Simulation summary

At the HSE06 hybrid DFT level, Heusler MnNi$_{2}$Al (remark: doubtful) shows an average volume per atom of 13 Å³/atom.